DFT results

crystal & symmetry & case & functional & remark & result & experiment \\
\hline
Rb$_{2}$LiAlF$_{6}$ & R$\bar{3}$m & - & HSE & - & calculated band gap 9.80 eV & - \\
ThNiP & I4$_{1}$md & - & r²SCAN & - & density 9.74 g/cm³; energy above competing phases -45 meV/atom; cohesive energy 5.96 eV/atom; states at Fermi level 0.60 per eV per atom & - \\
SiC & P$\bar{6}$m2 & ε_[1$\bar{1}$00] = +1%, uniaxial & r2SCAN+rVV10 & doubtful & hole mass (harmonic mean over directions) 0.751 m_e & unstrained SiC (phase not stated): hole mass = 1 m_e (mean value) \\
Re$_{3}$SnAs$_{6}$ & R$\bar{3}$m & - & r²SCAN & - & electronic permittivity 23.78 & - \\
SbBiSeTe$_{2}$ & - & two-dimensional crystal, 2L, θ = 180°, Te atop Se & HSE & - & calculated band gap 0.73 eV & - \\
Na$_{2}$BiSb & P2$_{1}$/c & - & r2SCAN+rVV10 & - & density 5.18 g/cm³; energy above competing phases 20 meV/atom; cohesive energy 2.29 eV/atom & - \\
SnGe$_{2}$As$_{2}$ & P$\bar{3}$m1 & - & r²SCAN & - & formation energy -0.01 eV/atom & - \\
Bi$_{2}$SbGaTe$_{6}$ & Cm & two-dimensional crystal, 1 layer thick & rev-vdW-DF2 & - & cleavage energy 0.37 J/m2 & - \\
BaPtHg(1 1 1) surface & P4/nmm & - & r²SCAN & - & surface energy 0.46 J/m2 & - \\
Hf$_{5}$Co$_{4}$Ni & P4/mmm & - & RPBE & doubtful & largest spin moment on one atom 0.851 μB & - \\
Ba$_{2}$La$_{2}$Rh$_{7}$ & P$\bar{3}$m1 & - & r²SCAN & - & bulk modulus 65 GPa & - \\
NiAlF$_{6}$ & R$\bar{3}$ & double counting: following, kelvin: 600 & PBEsol+DMFT at 600 K, paramagnetic & - & paramagnet's gap by DMFT 4.2 eV; paramagnet's largest lasting local moment along one axis by DMFT 2.8 μB; largest instantaneous local moment along one axis by DMFT 2.86 μB & - \\